Simulation summary

RbVO₂(IO₃)₂ in P-1 by DFT-r2SCAN -> specific heat at constant volume at 298 K 0.442 J/g·K
HoPaSi₂O₈ in I-4m2 by DFT-HSE06 (remark: 4f levels left out) -> computed electronic band gap 4.88 eV
Mo₂Au in I4/mmm, 20 GPa by DFT-PBEsol -> computed electronic band gap 0.00 eV
rhodochrosite (manganese(II) carbonate) by DFT-HSE06 -> computed lowest direct bandgap 5.60 eV
InPSe₂S₂ in P-4 by r2SCAN+rVV10 -> ΔEf -0.41 eV per atom
Tb₂Ni₃B₆ in Cmmm by DFT-r2SCAN -> colour parameter L* 77, a* 4, CIELAB yellow-blue coordinate b* 4, colour coordinate C* (CIELAB) 6
B-niobia in C2/c, In replacing Nb by DD-RSH-CAM (remark: further charges may be stable) -> full width at half maximum of the emission band at 300 K for electron capture at charge -1 0.82 eV
Zr₅AlSn₃ in P6₃/mcm by PBEsol + spin-orbit coupling -> plasma frequency 2.7 eV, root-mean-square Fermi velocity 0.29 ×10⁶ m/s, total density of states at EF (spin up + spin down) 0.68 per eV per atom, λ 0.43, transport electron-phonon coupling constant 0.44, energy below which phonons contribute 50% of the transport coupling constant λtr 15 meV